Computed values

According to r2SCAN+U, MnO8P2Ti [P21/m, #11] (at 300 K) has a third-order force as a percentage of the second-order force for classical thermal displacements of 13, a percentage contribution of four-phonon processes to the scattering of heat-carrying phonons of 8 and a 100 × κC/(κP + κC) of 7. According to DFT (r2SCAN), Li2HgSiS2Se2 [Fmm2] has a calculated bandgap of 1.64 eV. At the r2SCAN+DMFT at 600 K, paramagnetic level, O4SbV [I41md, #109] (double counting: following, kelvin: 600) shows a DMFT spectral gap in the paramagnetic state of 1.2 eV, a largest long-lived local moment along one axis in paramagnetic DMFT of 1.94 Bohr magnetons and a maximum instantaneous local moment along a single axis (DMFT) of 2.14 Bohr magnetons. At the DFT (r2SCAN) level, Au2InRh [P4/mmm, #123] (remark: metallic, and in good metals electrons carry most of the heat) shows a B/G ratio of 3.00, a longitudinal speed of sound of 3.95 km/s, a transverse sound velocity of 1.90 km/s, an average speed of sound of 2.14 km/s, a Debye temperature θD of 247 K and a theoretical minimum κL of 0.65 W m⁻¹ K⁻¹. At the r2SCAN with HSE06 band edges level, TaC on BeTe(110) (remark: this method failed a lab check: a barrier's change between two contacts on one III–V crystal; this method failed a lab check: a barrier's change between two nitrides or other such compounds on Si or Ge) shows an electron injection barrier of 1.70 eV and a hole injection barrier of 0.706 eV. According to DFT (PBEsol), antifluorite K2O has a calculated bandgap of 1.85 eV. At the DFT (r2SCAN) level, CoFeSi2(211) [Fm-3m, #225] (remark: on (211), with the saddle 0.30 eV below the gas) shows a kinetic barrier to dissociative adsorption of H2 gas with the r2SCAN meta-GGA of 0 eV. According to r2SCAN+U, Sr3ZnCoO6 [P-1] has a minimum cobalt–oxygen bond distance d_min of 1.89 Å, a minimum zinc–oxygen bond distance d_min of 2.11 Å and a minimum strontium–oxygen bond distance d_min of 2.50 Å. At the r2SCAN+rVV10 shifted to the HSE06 gap level, HfPm2Rb2Se6 [C2/m, #12] shows a refractive index n for 589 nm light polarised normal to (001) of 2.35, a RI at 589 nm (along a) of 2.65 and a refractive index along the b axis at 589 nm of 2.66. At the DFT (r2SCAN) level, Cs3F9NaPb2 [P-3m1, #164] shows an intensity reflection coefficient at 450 nm of 6 %, an intensity reflection coefficient at 550 nm of 4 %, an intensity reflection coefficient at 633 nm of 7 % and an intensity reflection coefficient at 650 nm of 8 %. According to DFT (r2SCAN), CoSiY2 [P21/m, #11] has a Bader volume averaged over Y sites of 17.0 Å3, a Bader volume averaged over Co sites of 24.0 Å3 and a Bader volume averaged over Si sites of 28.1 Å3. At the r2SCAN+rVV10 level, CCl15Pa6 [I4mm, #107] shows an electron effective mass for density of states calculations of 8.9 m0, an effective DOS Nc (T = 300 K) of 6.7e+20 cm^-3, an energy of the next same-spin conduction band above the lowest conduction band of 0.00 eV, an absolute energy difference between the majority- and minority-spin conduction band edges of 0.17 eV, a density-of-states mass md* for holes of 16 m0 and a 300 K effective density of valence-band states NV of 1.6e+21 cm^-3.